| Compound | Symmetry | Case | Method | Result | experiment |
|---|---|---|---|---|---|
| LuAlC | Cmcm | - | r²SCAN+rVV10, harmonic | ratio of the lowest phonon gap's upper edge to its lower (1 if there is no gap) by r2SCAN 1.26; zero-point energy by r2SCAN 59.5 meV per atom; vibrational entropy at 298 K by r2SCAN 66.0 J/(mol K); harmonic heat capacity at 298 K by r2SCAN 59.7 J/(mol K) | - |
| TlReO4 | I41/a | - | r²SCAN, harmonic | ratio of the lowest phonon gap's upper edge to its lower (1 if there is no gap) by r2SCAN 2.05; zero-point energy by r2SCAN 61.9 meV per atom; vibrational entropy at 298 K by r2SCAN 195.6 J/(mol K); harmonic heat capacity at 298 K by r2SCAN 115.2 J/(mol K) | - |
| Cs2SnI6 | Fm-3m | element: Cs | r²SCAN+rVV10, harmonic | ratio of the lowest phonon gap's upper edge to its lower (1 if there is no gap) by r2SCAN 1.16; zero-point energy by r2SCAN 12.9 meV per atom; vibrational entropy at 298 K by r2SCAN 511.2 J/(mol K); harmonic heat capacity at 298 K by r2SCAN 221.4 J/(mol K); mean frequency of Cs's vibrations by r2SCAN 43 cm⁻¹; root-mean-square displacement of Cs along one axis at 298 K by r2SCAN 0.197 Å | - |
| orthorhombic Rb2PdP2 | Cmcm, #63 | element: Rb | r²SCAN+rVV10, harmonic | ratio of the lowest phonon gap's upper edge to its lower (1 if there is no gap) by r2SCAN 1.44; zero-point energy by r2SCAN 28.1 meV per atom; vibrational entropy at 298 K by r2SCAN 202.0 J/(mol K); mean frequency of Rb's vibrations by r2SCAN 73 cm⁻¹; mean force constant of Rb by r2SCAN 30 N/m; root-mean-square displacement of Rb along one axis at 0 K by r2SCAN 0.0554 Å | - |
| LiOH | I41/acd | - | r²SCAN, harmonic | ratio of the lowest phonon gap's upper edge to its lower (1 if there is no gap) by r2SCAN 3.82; zero-point energy by r2SCAN 151.0 meV per atom; vibrational entropy at 298 K by r2SCAN 36.6 J/(mol K) | LiOH (tetragonal, P4/nmm): standard entropy 42.8 J/(mol K) (298 K) |
| rhombohedral Cs2K2CdP2 | R-3m, #166 | element: K | r²SCAN+rVV10, harmonic | ratio of the lowest phonon gap's upper edge to its lower (1 if there is no gap) by r2SCAN 1.12; zero-point energy by r2SCAN 20.2 meV per atom; vibrational entropy at 298 K by r2SCAN 330.4 J/(mol K); mean frequency of K's vibrations by r2SCAN 92 cm⁻¹; mean force constant of K by r2SCAN 22 N/m; root-mean-square displacement of K along one axis at 0 K by r2SCAN 0.0732 Å | - |
| antiperovskite Ca3GeN | - | - | r²SCAN, harmonic | ratio of the lowest phonon gap's upper edge to its lower (1 if there is no gap) by r2SCAN 1; zero-point energy by r2SCAN 36.7 meV per atom; vibrational entropy at 298 K by r2SCAN 157.0 J/(mol K); harmonic heat capacity at 298 K by r2SCAN 113.5 J/(mol K) | - |
| rhombohedral Sr2GaSbO6 | R-3, #148 | - | r²SCAN, harmonic | ratio of the lowest phonon gap's upper edge to its lower (1 if there is no gap) by r2SCAN 1.09; zero-point energy by r2SCAN 59.4 meV per atom; vibrational entropy at 298 K by r2SCAN 219 J/(mol K); harmonic heat capacity at 298 K by r2SCAN 200 J/(mol K) | - |